Simulation summary

| formula | space group | case | method | remark | result |
|---|---|---|---|---|---|
| B2Na4O5 | C2/c, No. 15 | - | r²SCAN | - | gravimetric heat capacity at constant volume (298 K) 0.996 J/g·K |
| monoclinic HfS3(001) on cubic Bi2Sn2O7(110) | - | - | r2SCAN+rVV10 with HSE06 band edges | - | Ev(film) - Ev(substrate) -0.08 eV |
| TiWNi6 | P4/mmm | (112) surface | r²SCAN | on (112), with the saddle 0.82 eV below the gas | energy barrier for dissociating gaseous H2S on the surface (r²SCAN) 0.00 eV |
| LaYGaAl | Amm2 | - | r²SCAN | - | calculated Eg 0.00 eV |